Simulation summary

[HSE] ZrLaGe [Fmmm]: cell volume = 612.7 Å³, number of formula units Z = 8
[r²SCAN] Ni16Dy6Si7 [Fm-3m]: conventional cell volume (116 atoms) = 1665 Å³
[TM] GaAuHf [F-43m]: unit-cell volume = 236.5 Å³, number of formula units Z = 4, volume per atom = 19.71 Å³
[HSE12] ZrVGe [P4/nmm]: unit cell volume (6 atoms) = 99.67 Å³, volume per atom = 16.61 Å³
[PET-MAD-S 1.6 (machine-learned potential)] In2CuAgTe3S [Cm]: volume of the conventional unit cell = 471.4 Å³, number of atoms in the cell = 16, volume per atom = 29.46 Å³
[HSE] Mo2V3Nb2 [R-3m] (remark: doubtful: this method may have relaxed the cell to another structure than the given one): cell volume V (hexagonal axes) = 315.8 Å³, number of formula units Z = 3
[HSE] cubic SnMg2: volume of the unit cell (12 atoms) = 308.9 Å³
[r²SCAN] Ge2OF2 [P42/nmc] (remark: doubtful: it relaxed to a cell whose proportions differ from the given one's by over 8%): unit cell volume (Z = 4) = 336.6 Å³, volume per atom = 16.83 Å³